According to r2SCAN, GdMgAu5 in I-4m2 has a volume of the unit cell (Z = 2) of 270.2 Å³.

At the r2SCAN+rVV10 level, tetragonal Ni2Si2Y in I4/mmm shows a cell volume V (Z = 2) of 146.8 Å³.

According to LDA, cubic Ba3OSc in Pm-3m has a unit-cell volume of 159.1 Å³ and a number of formula units Z of 1.

According to r2SCAN, tetragonal Fe2MnPd in I4/mmm (remark: not the ground state) has a unit-cell volume of 108.6 Å³ and a number of atoms in the cell of 8.

According to rigid-ion Morse (force field), orthorhombic O4SiTi in Cmmm has a volume of the unit cell of 112.4 Å³ and a number of atoms in the cell of 12.

According to PBEsol, trigonal NiPdSn2 in P-3m1 has a unit cell volume of 73.72 Å³ and a number of formula units Z of 1.

At the r2SCAN level, monoclinic HfMg3O5 in P2_1/c shows a unit cell volume of 758.9 Å³ and a number of formula units Z of 8.

According to r2SCAN+rVV10, Li2MgSiTe3Se in Cm has a cell volume V (Z = 2) of 448.0 Å³ and a volume per atom of 28.00 Å³.